First-principles data

AgIr (P4/mmm) / DFT-PBEsol (remark: doubtful: the cell and its end members may not have kept one structure) / energy of mixing from Ir and Ag in the Fm-3m structure 575.0 meV/atom